YLu in P6̄m2, No. 187 was studied in GGA-PBE, where its conventional cell volume (Z = 1) equals 62.00 Å³.
MgIn2SeSTe2 in P1 was studied in r²SCAN, where its unit-cell volume equals 222.4 Å³ and its number of formula units Z equals 1.
RbNaBa2F6 in P21/c was studied in r²SCAN, where its unit-cell volume equals 386.6 Å³, its number of atoms in the cell equals 20 and its volume per atom equals 19.33 Å³.
Within r²SCAN, HfPt₃O₈ in P2/m, No. 10 is found to have a unit-cell volume (12 atoms) of 146.4 Å³.
Within DFT-LDA, SnGe3Se4 in Pm-3m is found to have a unit-cell volume of 178.4 Å³, a number of formula units Z of 1 and a volume per atom of 22.30 Å³.
Within HSE, BaCs₂Ge₂Te₄ in C2/m, No. 12 is found to have a conventional cell volume (Z = 2) of 729.8 Å³.
Within SevenNet-0+D3(BJ) (machine-learned potential), P-AuBr is found to have a volume of the unit cell (8 atoms) of 218.0 Å³.
Within EAM (force field), CoTa₂ in I4/mcm, No. 140 is found to have a cell volume V of 188.8 Å³ and a number of atoms in the cell of 12.
Within r²SCAN+D3(BJ), CH₂N₄ in P1, No. 1 is found to have a cell volume (7 atoms) of 71.38 Å³ and a volume per atom of 10.20 Å³.
Within PBE+D3(BJ), Mg3ZnO4 in R-3m is found to have a cell volume V (hexagonal axes) of 226.5 Å³ and a number of formula units Z of 3.
TaSe₂ in P6₃/mmc, No. 194 was studied in PBE+D3(BJ), where its unit cell volume equals 125.5 Å³ and its number of atoms in the cell equals 6.
Within PET-OMAD-S+D3(BJ) (machine-learned potential), PbCd3S4 in Cc is found to have a unit cell volume (Z = 4) of 782.2 Å³ and a volume per atom of 24.45 Å³.
Rh2AgAu3Zn6 in I4mm was studied in HSE03, where its unit cell volume (24 atoms) equals 363.0 Å³.
Within PET-OMAD-S (machine-learned potential), WNbGeSi3 in P4/mmm is found to have a unit cell volume of 170.9 Å³ and a number of formula units Z of 2.
VMnLi₂F₆ in R3, No. 146 was studied in r²SCAN+U, where its cell volume (hexagonal axes, Z = 3) equals 329.7 Å³.
Pt₂Fe in I4/mmm, No. 139 was studied in PET-OMat-S (machine-learned potential), where its unit-cell volume equals 87.11 Å³, its number of atoms in the cell equals 6 and its volume per atom equals 14.52 Å³.